At the LDA level, a freestanding sheet of ordered GaTe<sub>0.5</sub>S<sub>0.5</sub> (space group P6<sub>3</sub>mc) (4 layers) shows a cleavage energy of 0.19 J m-2.
According to rVV10, a two-dimensional structure of HfTiSnS₆ (space group Cm) (3-layer stack) has a cleavage energy of 0.41 J m-2.
At the r2SCAN+D3(BJ) level, a freestanding sheet of BiSb<sub>3</sub>Se<sub>4</sub>Te<sub>2</sub> (space group Cm) (1 layer) shows a cleavage energy of 0.31 J m-2.
According to rVV10, a freestanding sheet of SnTaZr<sub>2</sub>Se<sub>8</sub> (space group Pm) (2 layers) has a cleavage energy of 0.42 J m-2.